## orthorhombic Sn3GeO8 (space group Cmmm)
PET-MAD-S 1.6 (machine-learned potential) results
unit cell volume: 272.8 Å³
number of formula units Z: 2